Within HSE03, Al3TiZr2(10-10) surface (P63/mmc, #194) (slab thickness = 9.3 Å) (remark: doubtful: it includes the strain energy of another functional's geometry) is found to have a surface energy of 1.73 J/m².
InPt2Sc (P4/mmm, #123) was studied in r2SCAN+SOC, where its density of states within about 0.2 eV of the Fermi level equals 0.418 states/eV per atom.